Within DFT (r2SCAN), Sc<sub>2</sub>Ni<sub>3</sub>Al<sub>9</sub> intermetallic (C2/c) (remark: metallic, and in good metals electrons carry most of the heat) is found to have a bulk over shear modulus of 1.38, a longitudinal sound speed of 7.61 km/s, a transverse sound speed of 4.62 km/s, a mean sound speed of 5.10 km/s, a Debye temperature of 618 K and a minimum lattice thermal conductivity of 1.6 W/(m K).

FeCo4 (I4/m) was studied in DFT (r2SCAN), where its density equals 8.70 g/cm³, its cohesive energy equals 4.78 eV/atom and its states at Fermi level equals 0.72 per eV per atom.

Within DFT (r2SCAN), the scandium titanium oxide Sc<sub>2</sub>TiO<sub>5</sub> (Cmc2<sub>1</sub>) is found to have an elastic constant (C11) of 288 GPa, an elastic constant (C12) of 144 GPa, an elastic constant (C13) of 110 GPa, an elastic constant (C22) of 293 GPa, an elastic constant (C23) of 96.7 GPa and an elastic constant (C33) of 282 GPa.

Within evGW0@r2SCAN, Ga<sub>5</sub>Al<sub>3</sub>Te<sub>3</sub>Se<sub>5</sub> (P3m1) (at 2 GPa) is found to have a computed smallest direct gap of 1.874 eV.

CsLi<sub>2</sub>TeCl (I4mm) was studied in r2SCAN+rVV10 shifted to the HSE06 gap, where its refractive index at 589 nm (across c) equals 2.00 and its refractive index at 589 nm (along c) equals 2.02.

Within r2SCAN+rVV10 shifted to the HSE06 gap, Cs<sub>2</sub>K<sub>2</sub>SI<sub>2</sub> (I4/mmm) is found to have a computed onset above band gap of 0.23 eV, an onset of direct absorption at 10 per μm of 4.92 eV, a direct absorption at 589 nm of 0.00 per μm and an efficiency of an ideal solar cell 0.5 μm thick by direct absorption of 7.9 %.

Within DFT (r2SCAN), Ti<sub>2</sub>VIn intermetallic (Fm-3m) is found to have a density of 6.20 g/cm³, an energy above competing phases of 70 meV/atom, a cohesive energy of 4.23 eV/atom and a states at Fermi level of 0.55 per eV per atom.

Ba2Pd12Si7 (P-6) was studied in DFT (r2SCAN), where its plasma frequency equals 2.51 eV, its rms Fermi velocity equals 3.13 ×10⁵ m/s, its resistivity times mean free path equals 26.6 ×10⁻¹⁶ Ω m², its lowest plasma frequency equals 2.08 eV, its highest plasma frequency equals 3.21 eV and its resistivity times mean free path along best axis equals 17.8 ×10⁻¹⁶ Ω m².

the lead zirconium oxide PbZrO<sub>3</sub> (R-3) was studied in hybrid DFT (HSE06) (remark: doubtful: it relaxed to a cell whose proportions differ from the given one's by over 8%), where its computed smallest direct gap equals 4.919 eV.

Within hybrid DFT (HSE06), NaAlSe2 (I-42d) (-1.6% uniaxial strain along [110]) is found to have a mean transverse strain of 0.734 %.

Within r2SCAN+rVV10 with HSE06 band edges, a lithium dopant on a cadmium site in Ag<sub>2</sub>CdSnSe<sub>2</sub>S<sub>2</sub> (Fmm2) (growth conditions most conducive to defect formation) is found to have a formation energy with Fermi level in mid gap of 0.40 eV.

Within PET-OMAD-S (machine-learned potential), Y<sub>2</sub>SiGe (C2/m) (2:2 superlattice) is found to have a volume of 21.5 Å³ per atom.

Zn2NiV3O8 (C2) was studied in r2SCAN+U, where its energy above hull equals 0.0 meV/atom and its density equals 5.33 g/cm³.

TaNbPd intermetallic (P4/nmm) was studied in DFT (r2SCAN), where its resistivity from phonons at 300 K (in the basal plane) equals 16.54 μΩ cm, its resistivity from phonons at 300 K (along c) equals 34.71 μΩ cm, its electron-phonon coupling constant λ equals 0.469 and its electrons' mean free path at 300 K equals 5.694 nm.

Within DFT (r2SCAN), the ZrSi<sub>2</sub>O<sub>6</sub> (100) surface (C2/c) (top layer 2 O, then Si and O, from the bulk band edges) is found to have a surface ionization energy of 8.76 eV.

Within DFT (PBEsol), δ-Gd<sub>2</sub>Si<sub>2</sub>O<sub>7</sub> (Pnma) is found to have a strongest infrared line of 921 cm-1, a strongest infrared line's intensity of 1073 km/mol, a total infrared intensity of 8871 km/mol and a highest polar longitudinal frequency of 1037 cm-1.